{"compound": "Ti3Al(0001)/MoSe2(0001) stack", "method": "r2SCAN+rVV10", "shortest nearest-neighbour distance across the interface [Å]": 2.51, "interface dipole [eV]": -0.284}
{"compound": "PdAs", "space_group": "P63/mmc", "method": "DFT (r2SCAN)", "atomic volume [Å³ per atom]": 17}
{"compound": "SrLaGaO4", "space_group": "I4mm", "system": "vacancy on the oxygen sublattice, Wyckoff site 4b, x = 0, y = 0.5, z = 0.15, growth conditions minimizing the defect formation energy", "method": "r2SCAN with HSE06 band edges", "remark": "further charges may be stable", "defect formation energy at the valence band maximum (q = +2) [eV]": -4.96, "defect formation energy at the valence band maximum (q = +1) [eV]": -1.80, "defect formation energy at the valence band maximum (q = 0) [eV]": 1.52}
{"compound": "Mg2ZnCl6", "space_group": "P-31m", "method": "r2SCAN+rVV10", "electron effective mass m* [m₀]": 0.54}